Calculated properties

## Li4FeN2 (P-1)
DFT-r2SCAN results
isochoric heat capacity (50 K): 12.6 J/(mol K)
isochoric heat capacity (100 K): 44.8 J/(mol K)
isochoric heat capacity (200 K): 100.1 J/(mol K)
isochoric heat capacity (298 K): 130.2 J/(mol K)
isochoric heat capacity (600 K): 161.0 J/(mol K)
isochoric heat capacity (1000 K): 169.4 J/(mol K)

## anorpiment (As2S3) (P-1)
r2SCAN+rVV10 results
isochoric heat capacity (50 K): 36.5 J/(mol K)
isochoric heat capacity (100 K): 67.5 J/(mol K)
isochoric heat capacity (200 K): 100.5 J/(mol K)
isochoric heat capacity (298 K): 112.0 J/(mol K)
isochoric heat capacity (600 K): 121.5 J/(mol K)
isochoric heat capacity (1000 K): 123.5 J/(mol K)
experiment: As2S3 (amorphous): heat capacity = 112 J/(mol K) (298 K)

## Ca9Sn3N2 (P-3m1)
DFT-r2SCAN results
isochoric heat capacity (50 K): 108 J/(mol K)
isochoric heat capacity (100 K): 214 J/(mol K)
isochoric heat capacity (200 K): 295 J/(mol K)
isochoric heat capacity (298 K): 322 J/(mol K)
isochoric heat capacity (600 K): 342 J/(mol K)
isochoric heat capacity (1000 K): 347 J/(mol K)

## Ca2AlF8 (C2/m)
DFT-r2SCAN results
isochoric heat capacity (50 K): 35 J/(mol K)
isochoric heat capacity (100 K): 104 J/(mol K)
isochoric heat capacity (200 K): 192 J/(mol K)
isochoric heat capacity (298 K): 229 J/(mol K)
isochoric heat capacity (600 K): 262 J/(mol K)
isochoric heat capacity (1000 K): 270 J/(mol K)

## TmHg (Pm-3m)
DFT-r2SCAN results
isochoric heat capacity (50 K): 35.4 J/(mol K)
isochoric heat capacity (100 K): 45.4 J/(mol K)
isochoric heat capacity (200 K): 48.6 J/(mol K)
isochoric heat capacity (298 K): 49.4 J/(mol K)
isochoric heat capacity (600 K): 49.8 J/(mol K)
isochoric heat capacity (1000 K): 49.8 J/(mol K)

## CoGaCrO4 (P4122)
r2SCAN+U results
isochoric heat capacity (50 K): 10.5 J/(mol K)
isochoric heat capacity (100 K): 41.3 J/(mol K)
isochoric heat capacity (200 K): 97.3 J/(mol K)
isochoric heat capacity (298 K): 129.5 J/(mol K)
isochoric heat capacity (600 K): 161.0 J/(mol K)
isochoric heat capacity (1000 K): 169.4 J/(mol K)

## BaSnTeO6 (P-31c)
DFT-r2SCAN results
isochoric heat capacity (50 K): 35.1 J/(mol K)
isochoric heat capacity (100 K): 74.7 J/(mol K)
isochoric heat capacity (200 K): 133.2 J/(mol K)
isochoric heat capacity (298 K): 168.3 J/(mol K)
isochoric heat capacity (600 K): 207.0 J/(mol K)
isochoric heat capacity (1000 K): 217.8 J/(mol K)

## CaIn2Te4 (I422)
r2SCAN+rVV10 results
isochoric heat capacity (50 K): 97.3 J/(mol K)
isochoric heat capacity (100 K): 144.2 J/(mol K)
isochoric heat capacity (200 K): 165.9 J/(mol K)
isochoric heat capacity (298 K): 170.8 J/(mol K)
isochoric heat capacity (600 K): 173.6 J/(mol K)
isochoric heat capacity (1000 K): 174.3 J/(mol K)

## Ag2MnSiSe4 (Pmn21)
r2SCAN+rVV10 results
isochoric heat capacity (50 K): 80.8 J/(mol K)
isochoric heat capacity (100 K): 134.4 J/(mol K)
isochoric heat capacity (200 K): 174.4 J/(mol K)
isochoric heat capacity (298 K): 186.4 J/(mol K)
isochoric heat capacity (600 K): 196.0 J/(mol K)
isochoric heat capacity (1000 K): 198.4 J/(mol K)

## ZrCuSiP (P4/nmm)
DFT-r2SCAN results
isochoric heat capacity (50 K): 14.0 J/(mol K)
isochoric heat capacity (100 K): 45.6 J/(mol K)
isochoric heat capacity (200 K): 78.4 J/(mol K)
isochoric heat capacity (298 K): 89.2 J/(mol K)
isochoric heat capacity (600 K): 96.8 J/(mol K)
isochoric heat capacity (1000 K): 98.8 J/(mol K)

## KNdW2O8 (C2/m)
DFT-r2SCAN results
isochoric heat capacity (50 K): 46 J/(mol K)
isochoric heat capacity (100 K): 108 J/(mol K)
isochoric heat capacity (200 K): 186 J/(mol K)
isochoric heat capacity (298 K): 227 J/(mol K)
isochoric heat capacity (600 K): 275 J/(mol K)
isochoric heat capacity (1000 K): 289 J/(mol K)

## Cu2HgSiS4 (Pmn21)
DFT-r2SCAN results
isochoric heat capacity (50 K): 56.8 J/(mol K)
isochoric heat capacity (100 K): 105.6 J/(mol K)
isochoric heat capacity (200 K): 157.6 J/(mol K)
isochoric heat capacity (298 K): 177.6 J/(mol K)
isochoric heat capacity (600 K): 193.6 J/(mol K)
isochoric heat capacity (1000 K): 197.6 J/(mol K)

## FeSc2SnO6 (P1)
r2SCAN+U results
isochoric heat capacity (50 K): 20 J/(mol K)
isochoric heat capacity (100 K): 69 J/(mol K)
isochoric heat capacity (200 K): 151 J/(mol K)
isochoric heat capacity (298 K): 193 J/(mol K)
isochoric heat capacity (600 K): 233 J/(mol K)
isochoric heat capacity (1000 K): 243 J/(mol K)

## Cu2ZnSiTe2Se2 (Fmm2)
DFT-r2SCAN results
isochoric heat capacity (50 K): 72.8 J/(mol K)
isochoric heat capacity (100 K): 133.6 J/(mol K)
isochoric heat capacity (200 K): 176.0 J/(mol K)
isochoric heat capacity (298 K): 188.0 J/(mol K)
isochoric heat capacity (600 K): 196.8 J/(mol K)
isochoric heat capacity (1000 K): 198.4 J/(mol K)

## Na6ZnS4 (P63mc)
DFT-r2SCAN results
isochoric heat capacity (50 K): 70 J/(mol K)
isochoric heat capacity (100 K): 168 J/(mol K)
isochoric heat capacity (200 K): 239 J/(mol K)
isochoric heat capacity (298 K): 257 J/(mol K)
isochoric heat capacity (600 K): 270 J/(mol K)
isochoric heat capacity (1000 K): 273 J/(mol K)

## HgZn3Se4 (Pmn21)
r2SCAN+rVV10 results
isochoric heat capacity (50 K): 76.0 J/(mol K)
isochoric heat capacity (100 K): 139.2 J/(mol K)
isochoric heat capacity (200 K): 180.0 J/(mol K)
isochoric heat capacity (298 K): 190.4 J/(mol K)
isochoric heat capacity (600 K): 196.8 J/(mol K)
isochoric heat capacity (1000 K): 198.4 J/(mol K)

## MgZnNI (Pnma)
DFT-r2SCAN results
isochoric heat capacity (50 K): 32.0 J/(mol K)
isochoric heat capacity (100 K): 54.0 J/(mol K)
isochoric heat capacity (200 K): 73.6 J/(mol K)
isochoric heat capacity (298 K): 84.0 J/(mol K)
isochoric heat capacity (600 K): 94.8 J/(mol K)
isochoric heat capacity (1000 K): 98.0 J/(mol K)

## SrMg3Si2 (C2/m)
DFT-r2SCAN results
isochoric heat capacity (50 K): 31.2 J/(mol K)
isochoric heat capacity (100 K): 81.6 J/(mol K)
isochoric heat capacity (200 K): 124.8 J/(mol K)
isochoric heat capacity (298 K): 137.4 J/(mol K)
isochoric heat capacity (600 K): 146.4 J/(mol K)
isochoric heat capacity (1000 K): 148.8 J/(mol K)

## ZnSeO3 (Pbca)
DFT-r2SCAN results
isochoric heat capacity (50 K): 20.5 J/(mol K)
isochoric heat capacity (100 K): 46.5 J/(mol K)
isochoric heat capacity (200 K): 78.5 J/(mol K)
isochoric heat capacity (298 K): 95.5 J/(mol K)
isochoric heat capacity (600 K): 115.0 J/(mol K)
isochoric heat capacity (1000 K): 121.0 J/(mol K)

## V4O7 (P-1)
r2SCAN+U results
isochoric heat capacity (50 K): 12 J/(mol K)
isochoric heat capacity (100 K): 60 J/(mol K)
isochoric heat capacity (200 K): 154 J/(mol K)
isochoric heat capacity (298 K): 205 J/(mol K)
isochoric heat capacity (600 K): 253 J/(mol K)
isochoric heat capacity (1000 K): 266 J/(mol K)

## AgIn2SbTe2 (I-4m2)
r2SCAN+rVV10 results
isochoric heat capacity (50 K): 76.2 J/(mol K)
isochoric heat capacity (100 K): 119.4 J/(mol K)
isochoric heat capacity (200 K): 141.0 J/(mol K)
isochoric heat capacity (298 K): 145.8 J/(mol K)
isochoric heat capacity (600 K): 148.8 J/(mol K)
isochoric heat capacity (1000 K): 149.4 J/(mol K)

## Y4ZrN5 (I4/m)
DFT-r2SCAN results
isochoric heat capacity (50 K): 24 J/(mol K)
isochoric heat capacity (100 K): 83 J/(mol K)
isochoric heat capacity (200 K): 166 J/(mol K)
isochoric heat capacity (298 K): 204 J/(mol K)
isochoric heat capacity (600 K): 236 J/(mol K)
isochoric heat capacity (1000 K): 245 J/(mol K)

## Lu2Ru2O7 (Fd-3m)
DFT-r2SCAN results
isochoric heat capacity (50 K): 36 J/(mol K)
isochoric heat capacity (100 K): 88 J/(mol K)
isochoric heat capacity (200 K): 168 J/(mol K)
isochoric heat capacity (298 K): 211 J/(mol K)
isochoric heat capacity (600 K): 255 J/(mol K)
isochoric heat capacity (1000 K): 267 J/(mol K)

## ordered Ba0.8Ca0.2Se (R-3m)
r2SCAN+rVV10 results
isochoric heat capacity (50 K): 24.6 J/(mol K)
isochoric heat capacity (100 K): 40.6 J/(mol K)
isochoric heat capacity (200 K): 47.2 J/(mol K)
isochoric heat capacity (298 K): 48.6 J/(mol K)
isochoric heat capacity (600 K): 49.6 J/(mol K)
isochoric heat capacity (1000 K): 49.8 J/(mol K)

## pyrochlore Hg2Ni2OF6
r2SCAN+U results
isochoric heat capacity (50 K): 54 J/(mol K)
isochoric heat capacity (100 K): 123 J/(mol K)
isochoric heat capacity (200 K): 205 J/(mol K)
isochoric heat capacity (298 K): 236 J/(mol K)
isochoric heat capacity (600 K): 264 J/(mol K)
isochoric heat capacity (1000 K): 271 J/(mol K)

## NaScS2 (R-3m)
DFT-r2SCAN results
isochoric heat capacity (50 K): 15.6 J/(mol K)
isochoric heat capacity (100 K): 50.8 J/(mol K)
isochoric heat capacity (200 K): 82.0 J/(mol K)
isochoric heat capacity (298 K): 90.8 J/(mol K)
isochoric heat capacity (600 K): 97.6 J/(mol K)
isochoric heat capacity (1000 K): 98.8 J/(mol K)

## ordered MgTe0.5Se0.5 (Cm)
r2SCAN+rVV10 results
isochoric heat capacity (50 K): 16.4 J/(mol K)
isochoric heat capacity (100 K): 30.2 J/(mol K)
isochoric heat capacity (200 K): 42.6 J/(mol K)
isochoric heat capacity (298 K): 46.4 J/(mol K)
isochoric heat capacity (600 K): 49.0 J/(mol K)
isochoric heat capacity (1000 K): 49.6 J/(mol K)

## MnHfSe4 (P2/m)
r2SCAN+rVV10 results
isochoric heat capacity (50 K): 51.0 J/(mol K)
isochoric heat capacity (100 K): 102.6 J/(mol K)
isochoric heat capacity (200 K): 134.4 J/(mol K)
isochoric heat capacity (298 K): 142.2 J/(mol K)
isochoric heat capacity (600 K): 147.6 J/(mol K)
isochoric heat capacity (1000 K): 148.8 J/(mol K)

## Na3AgO2 (Ibam)
DFT-r2SCAN results
isochoric heat capacity (50 K): 25.8 J/(mol K)
isochoric heat capacity (100 K): 70.2 J/(mol K)
isochoric heat capacity (200 K): 116.4 J/(mol K)
isochoric heat capacity (298 K): 132.6 J/(mol K)
isochoric heat capacity (600 K): 145.2 J/(mol K)
isochoric heat capacity (1000 K): 148.2 J/(mol K)

## AgCuScF6 (C2/c)
DFT-r2SCAN results
isochoric heat capacity (50 K): 54.9 J/(mol K)
isochoric heat capacity (100 K): 108.0 J/(mol K)
isochoric heat capacity (200 K): 169.2 J/(mol K)
isochoric heat capacity (298 K): 194.4 J/(mol K)
isochoric heat capacity (600 K): 216.0 J/(mol K)
isochoric heat capacity (1000 K): 221.4 J/(mol K)

## BaGe2As2 (P42mc)
r2SCAN+rVV10 results
isochoric heat capacity (50 K): 48.5 J/(mol K)
isochoric heat capacity (100 K): 86.0 J/(mol K)
isochoric heat capacity (200 K): 111.5 J/(mol K)
isochoric heat capacity (298 K): 118.5 J/(mol K)
isochoric heat capacity (600 K): 123.0 J/(mol K)
isochoric heat capacity (1000 K): 124.0 J/(mol K)

## CuGa5Te8 (P-42m)
r2SCAN+rVV10 results
isochoric heat capacity (50 K): 151 J/(mol K)
isochoric heat capacity (100 K): 259 J/(mol K)
isochoric heat capacity (200 K): 321 J/(mol K)
isochoric heat capacity (298 K): 336 J/(mol K)
isochoric heat capacity (600 K): 346 J/(mol K)
isochoric heat capacity (1000 K): 349 J/(mol K)